Calculated properties

Compound	Theory	Remark	Result
crystalline Mo3TaN4/a-HfSiO4 stack, with 4.5 interfacial O atoms per nm²	r²SCAN with HSE06 band edges	a learned potential made the glass; doubtful	p-type SBH 3.704 eV
a-Si0.9Ca0.1O1.9/4H-SiC interface	r²SCAN with hybrid band edges	a learned potential made the glass	hole tunneling barrier 2.68 eV
CuTi/a-SiO2 stack	r²SCAN with HSE06 band edges	a learned potential made the glass; doubtful	p-type SBH 5.368 eV